Computed values

With PBEsol, we obtain for monoclinic MnIrP8 [C2/c] a unit cell volume (40 atoms) of 603.6 Å³.
Calculations on Sr2TaSnO6 [P4/mmm] with SevenNet-l3i5 (machine-learned potential) yield a unit cell volume (Z = 1) of 139.9 Å³.
Calculations on tetragonal Ca3AgAu2 [P4/mmm] with r2SCAN yield a unit cell volume of 143.7 Å³ and a number of formula units Z of 1.
With r2SCAN, we obtain for monoclinic Y2CrNiSi2C [Cm] a unit cell volume of 223.2 Å³ and a number of formula units Z of 2.
With r²SCAN+rVV10, we obtain for rhombohedral chromic chloride [R-3c] a unit cell volume (hexagonal axes) of 482.4 Å³ and a number of atoms in the cell of 24.
With SevenNet-l3i5 (machine-learned potential), we obtain for monoclinic PtAu3 [C2/m] a unit cell volume of 139.0 Å³ and a number of atoms in the cell of 8.
Calculations on K2MoCl4Br2 [C2/m] with PET-OMat-S (machine-learned potential) yield a unit cell volume (Z = 2) of 546.5 Å³ and a volume per atom of 30.36 Å³.
With PET-OMAD-S (machine-learned potential), we obtain for tetragonal LaPt2Au [P4/mmm] a unit cell volume of 77.11 Å³ and a number of atoms in the cell of 4.